Formula & Symmetry & System & Theory & Change of the net moment by a vacancy [μB] \\
\hline
Zr₃Cu₂Tl₂Se₈ & C2/m & neutral Zr vacancy & r²SCAN+rVV10 & 0.00 \\